Calculated properties

[r2SCAN] BeCu2S4Si [I-42m, No. 121]: shear modulus G = 45.5 GPa, modulus of elasticity in tension = 117 GPa, Poisson ratio (ν) = 0.29, D_calc = 3.66 g/cm³, bulk modulus of elasticity = 94.0 GPa, elastic anisotropy index Aᵁ = 0.60